DFT results

The S 2p3/2 level in 3R-MoS2 was studied in HSE06, where its BE relative to the VBM equals 161.38 eV. Within r2SCAN, the S 2p level in stibnite Sb2S3 (reference: 2H-TaS2, in space group 194) is found to have a BE relative to the VBM of 160.73 eV, a core-level shift (CLS) of -0.08 eV, an initial-state contribution to the core-level shift of -0.09 eV and a final-state contribution to the core-level shift of 0.01 eV. The Ga 2p3/2 level in hexagonal GaN was studied in HSE06, where its BE relative to the VBM equals 1112.39 eV. Within r2SCAN, the Ge 3d level in ordered GeSe0.5S0.5 (P21/m, No. 11) (reference: germanium, in space group 227) is found to have a BE relative to the VBM of 29.88 eV, a core-level shift (CLS) of 0.52 eV, an initial-state contribution to the core-level shift of 0.09 eV and a final-state contribution to the core-level shift of 0.44 eV. The O 1s level in SrO2 (Pnma, No. 62) (reference: IrO2, in space group 136) was studied in r2SCAN, where its BE relative to the VBM equals 530.72 eV, its core-level shift (CLS) equals 0.72 eV, its initial-state contribution to the core-level shift equals -1.48 eV and its final-state contribution to the core-level shift equals 2.20 eV. The La 3d5/2 level in La2SiO5 (C2/c, No. 15) was studied in HSE06, where its BE relative to the VBM equals 827.04 eV. The O 1s level in Ag3PO4 (P-43n, No. 218) (reference: IrO2, in space group 136) was studied in r2SCAN, where its BE relative to the VBM equals 530.11 eV, its core-level shift (CLS) equals 0.11 eV, its initial-state contribution to the core-level shift equals -1.70 eV and its final-state contribution to the core-level shift equals 1.81 eV. The Li 1s level in hexagonal Li2O2 (reference: lithium, in space group 229) was studied in r2SCAN, where its BE relative to the VBM equals 54.05 eV, its core-level shift (CLS) equals -0.65 eV, its initial-state contribution to the core-level shift equals -3.26 eV and its final-state contribution to the core-level shift equals 2.61 eV. Within r2SCAN, the P 2p level in BaFe2(PO4)2 (P1, No. 1) (reference: CoP, in space group 62) is found to have a BE relative to the VBM of 133.46 eV, a core-level shift (CLS) of 3.96 eV, an initial-state contribution to the core-level shift of 1.51 eV and a final-state contribution to the core-level shift of 2.45 eV. The Ba 3d5/2 level in Ba2V2O7 (P-1, No. 2) was studied in HSE06, where its BE relative to the VBM equals 772.85 eV.